Calculated properties

[DFT (r2SCAN)] AsMnNdO [P4/nmm, tetragonal]: elastic constant (C11) = 165 GPa, elastic constant (C12) = 42.5 GPa, elastic constant (C13) = 46.7 GPa, elastic constant (C33) = 102 GPa, elastic constant (C44) = 33.8 GPa, elastic constant (C66) = 56.4 GPa